Simulation summary

Compound & Symmetry & Functional & Remark & Net moment [μB per formula unit] \\
\hline
PdNi3 & Pmmn & DFT-PBEsol & another spin order may be lower & 2.31 \\